DFT results

Hg3MoO4 [P2/c] by derived from perturbation theory for the dielectric response (r2SCAN) -> in-plane birefringence Δn 1.06